## C₁₂H₁₆CoN₂O₆ (space group No. 15)
r²SCAN+rVV10 results
average volume per atom: 9.0 Å³ per atom

## Zr2N2S (space group P-3m1), C substituting for N, 1 in 12
HSE06 results
calculated HOMO-LUMO gap: 0.000 eV

## Ni₅Ir₄Ga₄ (space group No. 87)
r2SCAN results
ρλ product along the least favorable axis: 20.9 ×10⁻¹⁶ Ω m²
spin polarization of the current: 30 %

## MgZnTeSe (space group No. 160)
r²SCAN and r²SCAN+rVV10 results
remark: signs depend on the cell's orientation
ionic contribution to the electro-optic coefficient r22: 0.04 pm/V
ionic contribution to the electro-optic coefficient r33: -0.23 pm/V
ionic contribution to the electro-optic coefficient r13: -0.18 pm/V
ionic contribution to the electro-optic coefficient r51: 0.15 pm/V

## zirconium triselenide (space group No. 11), -1% uniaxial deformation along [010]
r²SCAN+D3(BJ) results
d_max from Se to its first coordination shell: 2.886 angstrom
mean lateral strain ε_lat: 0.233 %

## AgAlTeSe (space group I212121)
r2SCAN results
electronic contribution to the dielectric constant from r2SCAN: 6.89

## Y₃RhPd₂Sn₃ (space group No. 189)
r2SCAN results
C11: 173 GPa
C12: 64.2 GPa
C13: 94.9 GPa
C33: 116 GPa
C44: 60.8 GPa

## La4Ag (space group I4/mmm)
r2SCAN results
C11: 59.3 GPa
C12: 14.0 GPa
C13: 25.0 GPa
C33: 54.4 GPa
C44: 26.9 GPa
C66: 15.2 GPa